Simulation summary

Within r²SCAN+U, Fe5O8 (P21/c) is found to have a unit-cell volume (Z = 2) of 262.6 Å³.

Pb3S2Se (Immm) was studied in GGA-PBEsol, where its unit-cell volume (Z = 2) equals 319.3 Å³.

Within HSE06 hybrid DFT, HfOs4Pt (F-43m) is found to have a unit-cell volume (Z = 4) of 380.0 Å³ and a volume per atom of 15.84 Å³.

Within r2SCAN meta-GGA, Mg2Ir4InGe3 (P-4m2) is found to have a unit-cell volume (10 atoms) of 176.2 Å³.

Na2CaBr4 (Fd-3m) was studied in GGA-PBE, where its unit-cell volume equals 1882 Å³ and its number of atoms in the cell equals 56.

Within GGA-PBEsol, Y2Co2O5 (P4_2/m) is found to have a unit-cell volume of 201.7 Å³ and a number of formula units Z of 2.

In2Ga3Al3N8 (P3m1) was studied in GGA-PBEsol, where its unit-cell volume equals 192.0 Å³, its number of formula units Z equals 1 and its volume per atom equals 12.00 Å³.

Ca3Al3Sn2VO14 (P321) was studied in r2SCAN meta-GGA, where its unit-cell volume (Z = 1) equals 286.5 Å³.

Within SOGGA11, B19 MoIr (Pmma) is found to have a unit-cell volume (4 atoms) of 59.04 Å³.

Sr3Cu2Ga7 (C2/m) was studied in r2SCAN meta-GGA, where its unit-cell volume (24 atoms) equals 481.9 Å³.

Within r²SCAN+rVV10, C16H30N2NiO10 (P-1) is found to have a unit-cell volume (Z = 1) of 473.2 Å³.

Within DFT-LDA, Ba4GeP (P4/mmm) is found to have a unit-cell volume (Z = 1) of 221.4 Å³.